Simulation summary

Formula & Space group & System & Method & Result \\
\hline
BiVO3 & P21/c & - & r2SCAN+U & energy above the convex hull 57 meV atom⁻¹; theoretical density 8.51 g cm⁻³; formation enthalpy with spin-orbit coupling -1.829 eV atom⁻¹ \\
ScMn$_{2}$B$_{2}$ & I4/mmm, tetragonal & - & r2SCAN & magnetic moment per atom 0.00 μ_B/atom \\
NiPdIn4 & P4/mmm & - & PET-OMat-S (machine-learned potential) & wavenumber of the lowest-lying optical phonon at the Brillouin zone centre (negative if imaginary) 77.32 cm^-1 \\
InIr$_{5}$ & P$\bar{3}$m1, trigonal & - & r2SCAN & calculated band gap E$_{g}$ 0.00 eV \\
P63/mmc Hf(0001) on Pm-3m ScPt3(111) & - & - & r2SCAN+rVV10 & interfacial work of separation 4.92 J m-2; closest atomic contact across the interface 2.75 Å; V$_{CPD}$ -0.38 eV \\
Heusler FeCo$_{2}$Ga & - & -0.75% [111] uniaxial strain & PBEsol & wavenumber of the lowest-lying optical phonon at the Brillouin zone centre (negative if imaginary) 219.9 cm^-1 \\
GeSi$_{2}$As$_{3}$ & C2/m, monoclinic & - & optB86b-vdW & sliding energy barrier 2.44 meV Å⁻²; sliding energy barrier (higher value if there are two interlayer gaps) 2.44 meV Å⁻² \\
NaWF$_{6}$ & P$\bar{1}$, triclinic & - & r2SCAN+U+rVV10 & electron band mass 36.00 m_e \\
Sr2ScPd4Ge3 & P-4m2 & - & r2SCAN & E$_{f}$ -0.78 eV atom⁻¹ \\
Sc$_{2}$Cu$_{6}$Zn & P$\bar{3}$m1, trigonal & - & r2SCAN & real part of the dielectric function at 633 nm -11; imaginary part of the dielectric function at 633 nm 12 \\
ReSnTeS$_{2}$Se & Cm, monoclinic & - & r2SCAN & electronic density of states near the Fermi level (within about 0.4 eV) 0.370 states/eV per atom \\
HfO$_{2}$ & Pca2$_{1}$, orthorhombic & oxygen monovacancy next to an yttrium atom occupying a hafnium lattice site & HSE06 & association energy (isolated defects minus complex) for E$_{F}$ = E$_{v}$ + E$_{g}$/2 0.74 eV; association energy (isolated defects minus complex) for neutral defects 3.88 eV \\